First-principles data

[PBE] fluorite-type purple gold (AuAl2): lowest optical-branch frequency at the BZ center (negative for an imaginary mode) = 218.7 cm^-1, mean coefficient of linear thermal expansion at T = 300 K = 11.44 10⁻⁶/K, Grüneisen γ(300 K) = 1.734, Cp(300 K) = 70.80 J/(mol K), entropy at 298.15 K = 93.63 J/(mol K)
[PET-OMAD-S (machine-learned potential)] intermetallic KCdBi in P4/nmm, #129: lowest optical-branch frequency at the BZ center (negative for an imaginary mode) = 30.09 cm^-1, mean coefficient of linear thermal expansion at T = 300 K = 30.86 10⁻⁶/K, basal-plane linear expansion coefficient α⊥ at 300 K = 42.04 10⁻⁶/K, c-axis coefficient of thermal expansion (CTE) at 300 K = 8.493 10⁻⁶/K, Grüneisen γ(300 K) = 1.470, Cp(300 K) = 76.77 J/(mol K)
[PBEsol] ordered Sn0.25Si0.25Ge0.5 in P-4m2, #115: lowest optical-branch frequency at the BZ center (negative for an imaginary mode) = 65.62 cm^-1, mean coefficient of linear thermal expansion at T = 300 K = 5.121 10⁻⁶/K, basal-plane linear expansion coefficient α⊥ at 300 K = 4.868 10⁻⁶/K, c-axis coefficient of thermal expansion (CTE) at 300 K = 5.628 10⁻⁶/K, Grüneisen γ(300 K) = 0.644, Cp(300 K) = 22.85 J/(mol K)
[PBEsol] aluminium sulphide (Al2S3) in R-3c, #167: lowest optical-branch frequency at the BZ center (negative for an imaginary mode) = 166.4 cm^-1, mean coefficient of linear thermal expansion at T = 300 K = 8.314 10⁻⁶/K, Grüneisen γ(300 K) = 1.232, Cp(300 K) = 107.90 J/(mol K), entropy at 298.15 K = 107.15 J/(mol K) [experiment: Al2S3 (P61): heat capacity = 105.1 J/(mol K) (single crystal, 298 K), standard entropy = 116.9 J/(mol K) (single crystal, 298 K)]